compound  symmetry  method  remark  result
Ca$_3$YNP$_2$  Immm, No. 71  r2SCAN  -  cell volume (Z = 2) 311.9 Å³
β-WB  -  PET-OMAD-S (machine-learned potential)  -  cell volume 82.29 Å³; number of atoms in the cell 8
Ca3Ag2Cl8  C2/m  r2SCAN  -  cell volume (Z = 2) 701.2 Å³; volume per atom 26.97 Å³
ZnReN2  P63/mmc  PET-MAD-S 1.6 (machine-learned potential)  doubtful: it relaxed to a cell whose proportions differ from the given one's by over 8%  cell volume (8 atoms) 77.70 Å³
BaAuCu  P$\bar{6}$m2, No. 187  r2SCAN  -  cell volume 79.32 Å³; number of atoms in the cell 3; volume per atom 26.44 Å³
Ti$_2$Nb$_3$N$_5$  P$\bar{6}$m2, No. 187  PBE  -  cell volume (10 atoms) 105.2 Å³
ilmenite-type ZnSiO3  R-3  rigid-ion Morse (force field)  -  cell volume (hexagonal axes, 30 atoms) 272.1 Å³
Ba2Ga2SiO7  P21  r2SCAN  -  cell volume (Z = 2) 371.5 Å³